compound; space group; functional; remark; result
Ca₃Sr₂Sb₄; P2₁/c, monoclinic; r2SCAN with spin–orbit coupling; The undoped crystal's own electrons and holes change the coefficient by 10 μV/K or more up to 10¹⁸ per cm³ at 300 K, up to 10²⁰ at 600 K and up to 10²⁰ at 900 K, and the second set's often at heavier doping and lower temperature too. Those values, of which some even have their sign reversed, hang on the gap, and on giving electrons and holes the same relaxation time. r2SCAN usually makes a gap too narrow. HSE06 gives these bands a gap of 0.52 eV; "σ/τ at zero doping and T = 300 K 0.032 ×10¹⁸ per Ω m s; σ/τ at zero doping and T = 600 K 1.2 ×10¹⁸ per Ω m s; σ/τ at zero doping and T = 900 K 4.5 ×10¹⁸ per Ω m s"
RhTeCl; C2/m; r2SCAN with spin–orbit coupling; The undoped crystal's own electrons and holes change the coefficient by 10 μV/K or more up to 10¹⁸ per cm³ at 600 K and up to 10¹⁹ at 900 K, and the second set's often at heavier doping and lower temperature too. Those values, of which some even have their sign reversed, hang on the gap, and on giving electrons and holes the same relaxation time. r2SCAN usually makes a gap too narrow. HSE06 gives these bands a gap of 1.63 eV; "undoped electrical conductivity over relaxation time along the best-conducting direction at 600 K 0.0033 ×10¹⁸ per Ω m s; undoped electrical conductivity over relaxation time along the best-conducting direction at 900 K 0.11 ×10¹⁸ per Ω m s; undoped σ/τ along the second-best conducting axis at 600 K 0.0030 ×10¹⁸ per Ω m s; undoped σ/τ along the second-best conducting axis at 900 K 0.096 ×10¹⁸ per Ω m s; σ3/τ (undoped, 600 K) 0.0025 ×10¹⁸ per Ω m s; σ3/τ (undoped, 900 K) 0.080 ×10¹⁸ per Ω m s"
ZnGeAsP; Cc, monoclinic; r2SCAN with spin–orbit coupling; -; "undoped electrical conductivity over relaxation time along the best-conducting direction at 600 K 0.00011 ×10¹⁸ per Ω m s; undoped electrical conductivity over relaxation time along the best-conducting direction at 900 K 0.0096 ×10¹⁸ per Ω m s; undoped σ/τ along the second-best conducting axis at 600 K 0.00010 ×10¹⁸ per Ω m s; undoped σ/τ along the second-best conducting axis at 900 K 0.0091 ×10¹⁸ per Ω m s; σ3/τ (undoped, 600 K) 9.1e-05 ×10¹⁸ per Ω m s; σ3/τ (undoped, 900 K) 0.0089 ×10¹⁸ per Ω m s"
SnZn₂GeAs₄; I4̄, tetragonal; HSE06 with spin–orbit coupling; -; "σ/τ at zero doping and T = 600 K 0.0010 ×10¹⁸ per Ω m s; σ/τ at zero doping and T = 900 K 0.026 ×10¹⁸ per Ω m s"